formula, symmetry, functional, CIELAB lightness L*, "CIELAB a* (+ red, − green)", b* (CIELAB color), chroma C*
ZrNb2Al5, "I4/mmm, tetragonal", DFT-r2SCAN, 77, 0.00, -1, 1
Ti2Rh3Ga, "P-3m1, trigonal", DFT-r2SCAN, 74, 0.00, -1, 1
anti-ThCr2Si2-type Er2BiO2, -, DFT-r2SCAN, 73, 16, 49, 52
LaIr2GeP, "P4/nmm, tetragonal", DFT-r2SCAN, 71, 3, 3, 4
ZnIn5Ga4, "C2/m, monoclinic", DFT-r2SCAN, 96, 0.00, 0.00, 0.00
Mg3Ga7, "C2/m, monoclinic", DFT-r2SCAN, 94, 1, 0.00, 1
Zr4Rh7Ga6, Im-3m, DFT-r2SCAN, 81, -7, 2, 7
Y3Mg9Rh2, "Immm, orthorhombic", DFT-r2SCAN, 82, 2, 5, 5
LaRhAl11, C2/m, DFT-r2SCAN, 88, 1, 3, 3
Sr4Pt3Ag, Pmm2, DFT-r2SCAN, 71, 3, -2, 3
ScZr2Ru4Ga, R-3m, DFT-r2SCAN, 74, -4, -2, 4
HfPt8, "I4/mmm, tetragonal", DFT-r2SCAN, 82, 0.00, 5, 5
Lu3TlC, "Pm-3m, cubic", DFT-r2SCAN, 73, 2, 4, 4
TaPt9Zn2, "P4/mmm, tetragonal", DFT-r2SCAN, 84, -2, -1, 2
Zr8Te2S, C2/m, DFT-r2SCAN, 78, 0.00, 2, 2
WCrRh6, "P4/mmm, tetragonal", DFT-r2SCAN, 86, 0.00, 2, 2
Nb4AlGeC2, P-6m2, DFT-r2SCAN, 73, 4, -3, 5
PtAsSe4, "C2/m, monoclinic", r2SCAN+rVV10, 72, 0.00, -4, 4
Nb14RhPt, "Cmmm, orthorhombic", DFT-r2SCAN, 84, -1, 7, 7
Y2NiB10, Pbam, DFT-r2SCAN, 70, 0.00, 6, 6
Ca2Sc2Si2O, "I4/mmm, tetragonal", DFT-r2SCAN, 68, 3, -7, 8
Ni2CuGe4, R-3m, DFT-r2SCAN, 81, 3, 0.00, 3
Ca2NiRhSn4, "Amm2, orthorhombic", DFT-r2SCAN, 74, 1, 0.00, 1
L12 ScPt3, -, DFT-r2SCAN, 82, -3, -2, 3
Mg2Co3Si, "P63/mmc, hexagonal", DFT-r2SCAN, 80, 1, 5, 5
BaIr2In8, "C2/m, monoclinic", DFT-r2SCAN, 79, 0.00, 2, 2
Cu2Au3Ga, Cmmm, DFT-r2SCAN, 84, 9, 11, 14
Y5NiS4, "C2/m, monoclinic", DFT-r2SCAN, 67, 6, 14, 15
V2FeGa, "F-43m, cubic", DFT-r2SCAN, 78, 1, 2, 2
MgPd2Au8, "Immm, orthorhombic", DFT-r2SCAN, 79, 1, 4, 4
Zr3Ta4, "I4/mmm, tetragonal", DFT-r2SCAN, 79, 4, 9, 10
Ni5Zn2GeB2, "P4/mbm, tetragonal", DFT-r2SCAN, 77, 1, 8, 8